DFT results

Calculations on ScPd₂Be₃ [#191] with GGA-PBEsol yield an Allen–Dynes logarithmic average frequency of 21.7 meV, a London magnetic penetration depth of the defect-free crystal of 45 nm, a clean-limit coherence length of 41 nm, a Fermi-surface variation of the superconducting energy gap Δ of 105 % and a product λ⟨ω²⟩ of EPC constant and mean square phonon frequency of 631 meV².
With GGA-PBEsol, we obtain for YBeBr [#164] an Allen–Dynes logarithmic average frequency of 19.4 meV, a London magnetic penetration depth of the defect-free crystal of 94 nm, a clean-limit coherence length of 69 nm, a Fermi-surface variation of the superconducting energy gap Δ of 20 % and a product λ⟨ω²⟩ of EPC constant and mean square phonon frequency of 647 meV².
With GGA-PBEsol, we obtain for LaMgCu [#189] an Allen–Dynes logarithmic average frequency of 8.9 meV, a London magnetic penetration depth of the defect-free crystal of 81 nm, a clean-limit coherence length of 78 nm, a Fermi-surface variation of the superconducting energy gap Δ of 23 % and a product λ⟨ω²⟩ of EPC constant and mean square phonon frequency of 100 meV².
With GGA-PBEsol, we obtain for LiCoTaSe₄ [#160] an Allen–Dynes logarithmic average frequency of 11.2 meV, a London magnetic penetration depth of the defect-free crystal of 126 nm, a clean-limit coherence length of 22 nm, a Fermi-surface variation of the superconducting energy gap Δ of 86 % and a product λ⟨ω²⟩ of EPC constant and mean square phonon frequency of 237 meV².
With GGA-PBEsol, we obtain for SrIr2Si2 [I4/mmm] an Allen–Dynes logarithmic average frequency of 20.3 meV and a product λ⟨ω²⟩ of EPC constant and mean square phonon frequency of 167 meV².
Calculations on LiPtTe [#216] with r²SCAN yield an Allen–Dynes logarithmic average frequency of 9.5 meV, a r2SCAN London penetration depth λ_L in the clean limit of 44 nm, a clean-limit coherence length (r2SCAN) of 294 nm, a superconducting gap variation over the Fermi surface (r2SCAN) of 24 % and a twice the first moment of the Eliashberg function α²F(ω) in r2SCAN of 153 meV².
With GGA-PBEsol, we obtain for Tc2Os [P63/mmc] an Allen–Dynes logarithmic average frequency of 21.0 meV, a London magnetic penetration depth of the defect-free crystal of 33 nm, a clean-limit coherence length of 108 nm, a Fermi-surface variation of the superconducting energy gap Δ of 45 % and a product λ⟨ω²⟩ of EPC constant and mean square phonon frequency of 318 meV².
With GGA-PBEsol, we obtain for KPb₂ [#227] an Allen–Dynes logarithmic average frequency of 5.6 meV, a London magnetic penetration depth of the defect-free crystal of 42 nm, a clean-limit coherence length of 401 nm, a Fermi-surface variation of the superconducting energy gap Δ of 34 % and a product λ⟨ω²⟩ of EPC constant and mean square phonon frequency of 30 meV².
Calculations on TaC [P63/mmc] with GGA-PBEsol yield an Allen–Dynes logarithmic average frequency of 29.4 meV and a product λ⟨ω²⟩ of EPC constant and mean square phonon frequency of 649 meV².
Calculations on LiTi₂In₃ [#123] with GGA-PBEsol yield an Allen–Dynes logarithmic average frequency of 15.1 meV and a product λ⟨ω²⟩ of EPC constant and mean square phonon frequency of 118 meV².
Calculations on ScAlB₄ [#191] with GGA-PBEsol yield an Allen–Dynes logarithmic average frequency of 51.3 meV and a product λ⟨ω²⟩ of EPC constant and mean square phonon frequency of 1048 meV².
Calculations on Ti₂Os [#63] with GGA-PBEsol yield an Allen–Dynes logarithmic average frequency of 24.2 meV, a London magnetic penetration depth of the defect-free crystal of 57 nm, a clean-limit coherence length of 523 nm, a Fermi-surface variation of the superconducting energy gap Δ of 156 % and a product λ⟨ω²⟩ of EPC constant and mean square phonon frequency of 296 meV².